DFT results

hexagonal La-Y-Pd-Ga compound LaYPd4Ga2 [P-6m2, no. 187] was studied in DFT (r2SCAN), where its hull distance equals 22 meV/atom, its cohesion energy equals 4.65 eV atom⁻¹, its N(E_F) equals 0.48 per eV per atom, its unrenormalized Sommerfeld coefficient γ_0 equals 9.12 mJ/(mol K²) and its density equals 8.41 g/cm3. Cu3Si [I4/mmm] was studied in DFT (r2SCAN), where its S_vib(50 K) equals 8.4 J/(mol K), its S_vib(100 K) equals 35.6 J/(mol K), its S_vib(200 K) equals 86.0 J/(mol K), its S_vib(298 K) equals 121.6 J/(mol K), its S_vib(600 K) equals 188.8 J/(mol K) and its S_vib(1000 K) equals 239.2 J/(mol K). BaSrCuO2Se [I4/mmm] (+1.5% biaxial strain in the (001) plane) was studied in PBEsol+DMFT, where its Sommerfeld coefficient equals 4.956 mJ/(mol K²). ScYN2 [P-3m1] was studied in DFT (r2SCAN), where its wavenumber of the lowest-lying optical phonon at the Brillouin zone centre (negative if imaginary) equals 90.81 cm^-1, its direction-averaged CLTE at 300 K equals 8.593 ppm/K, its macroscopic Grüneisen parameter at 300 K equals 1.891, its heat capacity at 300 K under constant pressure equals 81.20 J/(mol K) and its standard entropy at 298.15 K equals 77.64 J/(mol K).